DFT results

OsBr5Cl (P-1), 189Os Mössbauer spectrum; r²SCAN+rVV10; mean IS (rel. to Ir-189 source): 0.91 mm/s